Simulation summary

Compound & Symmetry & Method & Result \\
\hline
Cd1 Mg1 Pb2 Rb4 & C2/m, #12 & DFT-r2SCAN & quadrupole coupling size (Mg) 18.0 MHz; highest NQR line (Mg) 5.36 MHz; field gradient Vzz (Cd) -22.0 ×10²¹ V/m²; field gradient's asymmetry (Cd) 0.19; field gradient Vzz (Pb) 15.7 ×10²¹ V/m²; field gradient's asymmetry (Pb) 0.04 \\
Bi1 Cr1 O4 & Fddd, #70 & r2SCAN+U & quadrupole coupling size (Cr) 33.3 MHz; highest NQR line (Cr) 17.6 MHz; field gradient Vzz (O) -4.34 ×10²¹ V/m²; field gradient's asymmetry (O) 0.94; quadrupole coupling size (O) 2.68 MHz; highest NQR line (O) 0.717 MHz \\
Co1 Hf2 Mo1 & P4/mmm, #123 & DFT-r2SCAN & quadrupole coupling size (Mo) 3.10 MHz; highest NQR line (Mo) 0.931 MHz; field gradient Vzz (Co) -3.66 ×10²¹ V/m²; field gradient's asymmetry (Co) 0.00; quadrupole coupling size (Co) 37.2 MHz; highest NQR line (Co) 7.97 MHz \\
K2NaScBi2 & Ibam & r2SCAN+rVV10 & quadrupole coupling size (Na) 1.86 MHz; highest NQR line (Na) 0.995 MHz; field gradient Vzz (Sc) -1.78 ×10²¹ V/m²; field gradient's asymmetry (Sc) 0.04; quadrupole coupling size (Sc) 9.49 MHz; highest NQR line (Sc) 2.03 MHz \\
Al1 Li1 P2 S6 & C2/c, #15 & r2SCAN+rVV10 & quadrupole coupling size (Al) 0.575 MHz; highest NQR line (Al) 0.164 MHz; field gradient Vzz (P) -0.58 ×10²¹ V/m²; field gradient's asymmetry (P) 0.35 \\
La2Co2AlC & Immm & DFT-r2SCAN & quadrupole coupling size (Co) 41.4 MHz; highest NQR line (Co) 8.20 MHz; field gradient Vzz (Al) -4.05 ×10²¹ V/m²; field gradient's asymmetry (Al) 0.48; quadrupole coupling size (Al) 14.3 MHz; highest NQR line (Al) 4.13 MHz \\
Ba2 Pt3 Si4 Zn1 & P-4m2, #115 & DFT-r2SCAN & quadrupole coupling size (Zn) 4.53 MHz; highest NQR line (Zn) 1.36 MHz \\
MgAgIn & P-62m & DFT-r2SCAN & quadrupole coupling size (In) 113 MHz; highest NQR line (In) 18.5 MHz \\
Cl8 K3 Rb1 Tl4 & R-3m, #166 & r2SCAN+rVV10 & quadrupole coupling size (K) 0.285 MHz; highest NQR line (K) 0.148 MHz \\
Hf1 In1 Mg1 Zn1 & Pmmm, #47 & DFT-r2SCAN & quadrupole coupling size (Hf) 328 MHz; highest NQR line (Hf) 64.3 MHz; field gradient Vzz (Zn) 5.27 ×10²¹ V/m²; field gradient's asymmetry (Zn) 0.64; quadrupole coupling size (Zn) 15.5 MHz; highest NQR line (Zn) 4.36 MHz \\
Mg2 O3 Zn1 & Cmc2$_1$, #36 & DFT-r2SCAN & quadrupole coupling size (Zn) 3.50 MHz; highest NQR line (Zn) 1.05 MHz \\
Ge2 K1 Na3 Zn2 & Pm, #6 & DFT-r2SCAN & quadrupole coupling size (Zn) 40.1 MHz; highest NQR line (Zn) 12.0 MHz \\
NaGaTeO5 & C2/c & DFT-r2SCAN & quadrupole coupling size (Ga) 10.8 MHz; highest NQR line (Ga) 5.74 MHz; field gradient Vzz (Te) 11.7 ×10²¹ V/m²; field gradient's asymmetry (Te) 0.34 \\
Zr3Co2RhGa3 & P-62m & DFT-r2SCAN & quadrupole coupling size (Ga) 16.1 MHz; highest NQR line (Ga) 8.11 MHz \\
B1 Co1 La1 & P4/nmm, #129 & r2SCAN+rVV10 & quadrupole coupling size (Co) 12.9 MHz; highest NQR line (Co) 2.77 MHz; field gradient Vzz (B) 0.56 ×10²¹ V/m²; field gradient's asymmetry (B) 0.00; quadrupole coupling size (B) 0.551 MHz; highest NQR line (B) 0.276 MHz \\
Ni1 Ti2 Zn1 & P4/mmm, #123 & DFT-r2SCAN & quadrupole coupling size (Ni) 0.490 MHz; highest NQR line (Ni) 0.245 MHz; field gradient Vzz (Zn) -0.02 ×10²¹ V/m² \\